1. SrCdSi (space group P63/mmc): PET-OMat-S (machine-learned potential) bulk modulus 40 GPa
2. α-nickel(II) sulfide: LAK bulk modulus 97 GPa; vs experiment: bulk modulus 156 GPa (NiAs type, diamond-anvil powder XRD)
3. Al4GaP5 (space group I-4): DFT (PBEsol) bulk modulus 87 GPa
4. Co2Rh (space group I4/mmm): r2SCAN meta-GGA bulk modulus 217 GPa
5. CmCd3O4 (space group Pm-3m): HSE06 hybrid DFT bulk modulus 136 GPa
6. BaOTeZn (space group P3m1): r²SCAN+rVV10 bulk modulus 50 GPa
7. CuFeNi6 (space group P4/mmm): r2SCAN meta-GGA bulk modulus 209 GPa
8. HfMg6O8 (space group Fm-3m): r2SCAN meta-GGA bulk modulus 138 GPa
9. CuHfNi2 (space group I-4m2): SevenNet-l3i5 (machine-learned potential) bulk modulus 178 GPa
10. PSeU (space group P4/nmm): r2SCAN meta-GGA bulk modulus 86 GPa
11. AsBiRh2Ti2 (space group P-4m2): DFT (PBEsol) bulk modulus 154 GPa
12. Ni2FeO4 (space group Cmmm): r2SCAN meta-GGA bulk modulus 156 GPa
13. CeAuAl (space group Pnma): r2SCAN meta-GGA bulk modulus 76 GPa
14. TlY3N2 (space group P63/mmc): r2SCAN meta-GGA bulk modulus 107 GPa
15. La3Pd4 (space group R-3): r2SCAN meta-GGA bulk modulus 77 GPa
16. RbCrSnS4 (space group Pm): r²SCAN+rVV10 bulk modulus 40 GPa
17. Cr2F12KTl3V2 (space group P-4m2): r2SCAN meta-GGA bulk modulus 67 GPa
18. CuSSb (space group Pnma): r2SCAN meta-GGA bulk modulus 63 GPa
19. Sr2PdAg3Sb4 (space group P-4m2): HSE06 hybrid DFT bulk modulus 60 GPa
20. Cu3NbNi3Ru3Ta2 (space group P-1): SevenNet-0 (machine-learned potential) (remark: doubtful: it relaxed to a cell whose proportions differ from the given one's by over 8%) bulk modulus 187 GPa
21. Cr6Si6Y (space group Amm2): r2SCAN meta-GGA bulk modulus 89 GPa
22. F6Na3Ti (space group P2_1/c): r²SCAN+U bulk modulus 50 GPa
23. Ni2Pd2Sb4Ti3 (space group Pm): r2SCAN meta-GGA bulk modulus 115 GPa
24. Mg2O3Zn (space group P-3m1): r2SCAN meta-GGA bulk modulus 175 GPa